Q: What does DFT-r2SCAN give for SrAcPt2Sb2 (P-3m1)?
A: The E$_f$ is -1.22 eV/atom.